Within vdW-DF2, YInAlN3 (C2/m) is found to have a unit cell volume (24 atoms) of 313.1 Å³ and a volume per atom of 13.05 Å³. Within vdW-DF2, the platinum palladium nickel silicide PtPdNi2Si4 (Pm) is found to have a unit cell volume of 120.5 Å³ and a number of formula units Z of 1. brannerite-type MgV2O6 (C2/m) was studied in DFT-r2SCAN, where its volume of the conventional unit cell equals 201.4 Å³ and its number of atoms in the cell equals 18. WMo3S7Se (P3m1) was studied in rVV10, where its cell volume equals 226.5 Å³ and its number of formula units Z equals 1. FeCo4Al5 intermetallic (P4/mmm) was studied in DFT-r2SCAN, where its unit cell volume equals 115.1 Å³ and its number of atoms in the cell equals 10. Within MACE-MPA-0 (machine-learned potential), InHOS (P2_1/m) is found to have a unit cell volume of 128.0 Å³ and a number of formula units Z of 2. LuScB2O6 (R-3) was studied in DFT-r2SCAN, where its cell volume (hexagonal axes) equals 318.7 Å³ and its number of formula units Z equals 3. Within PBE0, antifluorite Rb2S is found to have a cell volume of 470.4 Å³ and a number of atoms in the cell of 12. Within DFT-r2SCAN, Y2O2ICl (R3m) is found to have a cell volume V (hexagonal axes, 18 atoms) of 398.9 Å³. BaSrIr2Ge6 (Amm2) was studied in PET-OMAD-S (machine-learned potential), where its unit-cell volume equals 406.8 Å³, its number of formula units Z equals 2 and its volume per atom equals 20.34 Å³. the lithium magnesium cadmium phosphide Li2MgCdP2 (P-4m2) was studied in MACE-MPA-0 (machine-learned potential), where its volume of the conventional unit cell equals 111.0 Å³ and its number of formula units Z equals 1. Within DFT-r2SCAN, Be2Al3BO8 (P2_1/m) is found to have a cell volume V of 215.6 Å³, a number of formula units Z of 2 and a volume per atom of 7.700 Å³. Within mBEEF, Ga2AlSb2As (Imm2) is found to have a unit cell volume (Z = 2) of 323.2 Å³. the indium tin telluride InSnTe3 (P-31m) was studied in optB88-vdW, where its unit cell volume equals 352.8 Å³ and its number of atoms in the cell equals 10. Cu2TiO4 (Fd-3m) was studied in DFT-r2SCAN, where its unit cell volume (56 atoms) equals 587.9 Å³. Within DFT-PBEsol, Pt2Co3NiCu6 intermetallic (Cm) is found to have a conventional cell volume of 283.3 Å³ and a number of formula units Z of 2. La2Ru3CoIn4 intermetallic (P-4m2) was studied in HSE12s, where its conventional cell volume equals 219.9 Å³ and its number of atoms in the cell equals 10. Within r²SCAN+rVV10, the thallium cerium sulfide Tl2CeS3 (C2/m) is found to have a unit cell volume of 659.5 Å³ and a number of atoms in the cell of 24. the magnesium zinc sulfide MgZnS2 (Cm) was studied in PET-OMat-S (machine-learned potential), where its unit-cell volume equals 519.7 Å³, its number of formula units Z equals 6 and its volume per atom equals 21.65 Å³. TiCrRe2 intermetallic (Fm-3m) was studied in DFT-PBE, where its unit cell volume (Z = 4) equals 226.4 Å³. Within DFT-r2SCAN, the lanthanum gold tantalum oxide La8AuTa7O32 (P1) is found to have a cell volume V of 657.1 Å³ and a number of formula units Z of 1. In2Al2NAs3 (Amm2) was studied in DFT-r2SCAN, where its cell volume equals 348.2 Å³ and its number of atoms in the cell equals 16. Within DFT-r2SCAN, the titanium iridium germanide TiIrGe (Pnma) is found to have a unit cell volume of 182.8 Å³ and a number of formula units Z of 4. NaAs3O4I2 (Amm2) was studied in MACE-MPA-0 (machine-learned potential), where its unit cell volume equals 382.7 Å³, its number of formula units Z equals 2 and its volume per atom equals 19.13 Å³. Within PET-OMat-S (machine-learned potential), the cesium lithium cadmium selenide CsLiCdSe2 (I-4m2) is found to have a unit cell volume (10 atoms) of 296.5 Å³. the vanadium indium carbide V4InC3 (P6_3/mmc) was studied in DFT-PBE, where its unit cell volume (Z = 2) equals 179.0 Å³. Within PW91, the tantalum hafnium nitride Ta2HfN3 (P-6) is found to have a unit-cell volume of 71.96 Å³ and a number of atoms in the cell of 6. the copper magnesium vanadium oxide CuMgV2O6 (P-1) was studied in r²SCAN+U, where its conventional cell volume equals 219.2 Å³, its number of formula units Z equals 2 and its volume per atom equals 10.96 Å³. Within DFT-r2SCAN, the lead titanium sulfide PbTiS3 (Pnma) is found to have a unit-cell volume of 442.0 Å³ and a number of formula units Z of 4. Within MACE-MPA-0 (machine-learned potential), CuAu-ordered InGaSb2 (P-4m2) is found to have a cell volume of 131.4 Å³ and a number of formula units Z of 1. Within r²SCAN+rVV10, the barium magnesium chloride BaMg2Cl6 (P-31m) is found to have a unit cell volume (Z = 1) of 241.5 Å³ and a volume per atom of 26.83 Å³. Within SevenNet-l3i5 (machine-learned potential), In2SbBi (P-4m2) is found to have a cell volume of 153.8 Å³ and a number of formula units Z of 1.